Compound & Symmetry & Method & Mean electron mass [m_e] \\
\hline
PbNb2O6 & C2/m & PBEsol & 0.94 \\